Calculated properties

At the r2SCAN with HSE06 band edges level, a Sm substitutional on Au in Au2(Se2O5)(SeO3)2 in #15 (Wyckoff position 4c at (0.25, 0.25, 0)) shows a number of unpaired electrons outside 4f shells in charge state +1 of 1 and a number of unpaired electrons outside 4f shells in charge state 0 of 0.00.